Computed values

1. Rb2PtS2 (Immm): r2SCAN+rVV10 bulk over shear modulus 1.91, longitudinal sound speed 3.56 km/s, transverse sound speed 1.98 km/s, mean sound speed 2.20 km/s, Debye temperature 222 K, minimum lattice thermal conductivity 0.48 W/(m K)
2. Aurivillius-phase Bi2W2O9 (Pbcn): r2SCAN bulk over shear modulus 1.31, longitudinal sound speed 3.98 km/s, transverse sound speed 2.45 km/s, mean sound speed 2.70 km/s, Debye temperature 337 K, minimum lattice thermal conductivity 0.87 W/(m K)